| compound | symmetry | case | theory | remark | result |
|---|---|---|---|---|---|
| Ge2 Pd3 Si1 Ti3 (101̄0) | P6̄2m, no. 189 | 22.6 Å slab | HSE06 hybrid DFT | - | average DOS within approximately ±0.2 eV of the Fermi level 0.317 states/eV per atom |
| fluorite-type LaH2 | Fm-3m | - | r2SCAN meta-GGA | - | volume-normalized absorption cross section of a small nanosphere in water (400–700 nm) 22 μm²/μm³; volume-normalized absorption cross section of a small nanosphere in water (700–1350 nm) 19 μm²/μm³ |
| cubic SrMg(100) deposited on rhombohedral NaScO₂(101̄4) | - | - | r²SCAN+rVV10 | - | shortest film–substrate distance 2.03 angstrom; interfacial dipole energy 1.90 eV |
| La1 N6 Na3 U2 | C2/m, no. 12 | - | r2SCAN meta-GGA | - | electron DOS effective mass 5.8 m_e; conduction-band effective DOS at 300 K 3.5e+20 cm^-3; ΔE to next CB 0.13 eV; effective mass of a hole (m*_h) 1.5 m_e; hole DOS mass m_dh 2.2 m_e; 300 K effective density of valence-band states N_V 7.9e+19 cm^-3 |
| TlAlSe2 | I4/mcm | - | r²SCAN+rVV10 | - | Al–Se nearest-neighbor distance 2.41 angstrom; shortest Tl–Tl distance 3.17 angstrom |
| Cu2BS3 | Cc | at 300 K | r2SCAN meta-GGA | metallic, and in good metals electrons carry most of the heat; the lattice part leaves out scattering by electrons, so may be too high | lattice thermal conductivity 9.6 W/(m K); isotope-pure lattice thermal conductivity (LTC) 9.7 W/(m K); lattice thermal conductivity at a grain size of 100 nm 4.1 W/(m K); phonon thermal diffusivity D_ph 4.3 mm²/s; C_V per unit volume 2.26 MJ/(m³ K); heat-capacity-weighted anharmonic linewidth (% of frequency) 1.7 |
| Ca1 Li1 S3 Sc1 | C2/m, no. 12 | - | r²SCAN+rVV10 | - | calculated electronic band gap 1.56 eV |
| Co2 Fe1 N1 Pt1 | P4/mmm, no. 123 | at 6 GPa | HSE06 hybrid DFT | - | net spin moment 1.40 μB per atom |
| Ag1 Cu1 P4 | P1̄, no. 2 | - | HSE06 hybrid DFT | - | calculated electronic band gap 1.21 eV |
| zinc-blende SiGe | F4̄3m, no. 216 | C_Si-P_Si pair, chemically ordered alloy | HSE06 hybrid DFT | C_Si–P_Si(+1) can rearrange into a lower defect; C_Si(0) can rearrange into a lower defect; P_Si(+1) can rearrange into a lower defect | E_b for C_Si⁰ + P_Si⁺¹ → (C_Si-P_Si)⁺¹ (positive if bound) 0.00 eV |
| Co1 Ni7 Pt4 | P1̄, no. 2 | - | r2SCAN meta-GGA | - | absolute local spin moment on Co including SOC 2.12 Bohr magnetons; absolute local spin moment on Ni including SOC 0.89 Bohr magnetons; absolute local spin moment on Pt including SOC 0.34 Bohr magnetons; spin contribution to the total magnetic moment with SOC 9.03 μB per formula unit |
| Ba1 Pt1 S2 | Cmcm, no. 63 | - | r2SCAN meta-GGA | - | r2SCAN gap without SOC 0.18 eV |